Computed values

tantalum ruthenium arsenide (TaRuAs) (F-43m)
functional: HSE06 + spin-orbit coupling
undoped carriers of each sign (900 K): 4.3e+16 per cm³

cesium nickel selenide (Cs2Ni3Se4) (Fmmm)
functional: HSE06 + spin-orbit coupling
undoped carriers of each sign (900 K): 2.2e+15 per cm³

InAlSe2 (I4/mcm)
functional: r2SCAN + spin-orbit coupling
remark: The undoped crystal's own electrons and holes change the coefficient by 10 μV/K or more up to 10²¹ per cm³ at 300 K, up to 10²¹ at 600 K and up to 10²¹ at 900 K, and the second set's often at heavier doping and lower temperature too. Those values, of which some even have their sign reversed, hang on the overlap, and on giving electrons and holes the same relaxation time. r2SCAN can close a real gap. HSE06 gives these bands no gap
undoped carriers of each sign (300 K): 1.6e+20 per cm³
undoped carriers of each sign (600 K): 1.7e+20 per cm³
undoped carriers of each sign (900 K): 1.9e+20 per cm³

AuGeAs (C2)
functional: HSE06 + spin-orbit coupling
undoped carriers of each sign (300 K): 9.3e+14 per cm³
undoped carriers of each sign (600 K): 3.4e+17 per cm³
undoped carriers of each sign (900 K): 3.9e+18 per cm³

chalcopyrite AgInSe2
functional: HSE06 + spin-orbit coupling
undoped carriers of each sign (600 K): 1.8e+15 per cm³
undoped carriers of each sign (900 K): 7.5e+16 per cm³

In2TeSe4 (I4/m)
functional: r2SCAN + spin-orbit coupling
undoped carriers of each sign (900 K): 1.2e+16 per cm³

Cu2HgSiSe2S2 (C2)
functional: r2SCAN + spin-orbit coupling
remark: The undoped crystal's own electrons and holes change the coefficient by 10 μV/K or more up to 10¹⁸ per cm³ at 600 K and up to 10¹⁹ at 900 K, and the second set's often at heavier doping and lower temperature too. Those values, of which some even have their sign reversed, hang on the gap, and on giving electrons and holes the same relaxation time. r2SCAN usually makes a gap too narrow. HSE06 gives these bands a gap of 1.19 eV
undoped carriers of each sign (300 K): 1.2e+15 per cm³
undoped carriers of each sign (600 K): 3.5e+17 per cm³
undoped carriers of each sign (900 K): 3.5e+18 per cm³

PtGeSe4 (C2/m)
functional: HSE06 + spin-orbit coupling
undoped carriers of each sign (600 K): 9.6e+15 per cm³
undoped carriers of each sign (900 K): 4.3e+17 per cm³

pyrochlore Sn2Ta2O7
functional: r2SCAN + spin-orbit coupling
remark: The undoped crystal's own electrons and holes change the coefficient by 10 μV/K or more up to 10¹⁸ per cm³ at 900 K, and the second set's often at heavier doping and lower temperature too. Those values hang on the gap, and on giving electrons and holes the same relaxation time. r2SCAN usually makes a gap too narrow. HSE06 gives these bands a gap of 2.27 eV; The holes are so heavy that they may hop rather than move in bands, which the calculation assumes
undoped carriers of each sign (900 K): 9.5e+16 per cm³

iridarsenite (IrAs2) (P21/c)
functional: HSE06 + spin-orbit coupling
undoped carriers of each sign (600 K): 4.9e+14 per cm³
undoped carriers of each sign (900 K): 7.7e+16 per cm³

magnesium zinc arsenide (MgZn2As2) (P-3m1)
functional: r2SCAN + spin-orbit coupling
remark: The undoped crystal's own electrons and holes change the coefficient by 10 μV/K or more up to 10¹⁹ per cm³ at 600 K and up to 10²⁰ at 900 K, and the second set's often at heavier doping and lower temperature too. Those values, of which some even have their sign reversed, hang on the gap, and on giving electrons and holes the same relaxation time. r2SCAN usually makes a gap too narrow. HSE06 gives these bands a gap of 0.58 eV
undoped carriers of each sign (300 K): 6.3e+15 per cm³
undoped carriers of each sign (600 K): 1e+18 per cm³
undoped carriers of each sign (900 K): 7.3e+18 per cm³

InGa7As8 (F-43m)
functional: r2SCAN + spin-orbit coupling
remark: The undoped crystal's own electrons and holes change the coefficient by 10 μV/K or more up to 10¹⁸ per cm³ at 900 K, and the second set's often at heavier doping and lower temperature too. Those values hang on the gap, and on giving electrons and holes the same relaxation time. r2SCAN usually makes a gap too narrow. HSE06 gives these bands a gap of 1.00 eV
undoped carriers of each sign (600 K): 2.3e+16 per cm³
undoped carriers of each sign (900 K): 3.2e+17 per cm³

Hf2Pd2InBi (I-42d)
functional: HSE06 + spin-orbit coupling
undoped carriers of each sign (300 K): 4.4e+15 per cm³
undoped carriers of each sign (600 K): 1.3e+18 per cm³
undoped carriers of each sign (900 K): 1.1e+19 per cm³

lithium yttrium copper phosphide (LiYCu2P2) (P-3m1)
functional: r2SCAN + spin-orbit coupling
remark: The undoped crystal's own electrons and holes change the coefficient by 10 μV/K or more up to 10²⁰ per cm³ at 300 K, up to 10²¹ at 600 K and up to 10²¹ at 900 K, and the second set's often at heavier doping and lower temperature too. Those values, of which some even have their sign reversed, hang on the overlap, and on giving electrons and holes the same relaxation time. r2SCAN can close a real gap. HSE06 gives these bands no gap
undoped carriers of each sign (300 K): 2.8e+20 per cm³
undoped carriers of each sign (600 K): 3e+20 per cm³
undoped carriers of each sign (900 K): 3.4e+20 per cm³

ordered Hg0.5Cd0.5S (Pmn21)
functional: r2SCAN + spin-orbit coupling
remark: The undoped crystal's own electrons and holes change the coefficient by 10 μV/K or more up to 10¹⁸ per cm³ at 600 K and up to 10¹⁹ at 900 K, and the second set's often at heavier doping and lower temperature too. Those values, of which some even have their sign reversed, hang on the gap, and on giving electrons and holes the same relaxation time. r2SCAN usually makes a gap too narrow. HSE06 gives these bands a gap of 1.25 eV
undoped carriers of each sign (600 K): 2.9e+16 per cm³
undoped carriers of each sign (900 K): 5e+17 per cm³

β-MoSi2 (P6222)
functional: HSE06 + spin-orbit coupling
undoped carriers of each sign (300 K): 7.1e+14 per cm³
undoped carriers of each sign (600 K): 4e+17 per cm³
undoped carriers of each sign (900 K): 4.8e+18 per cm³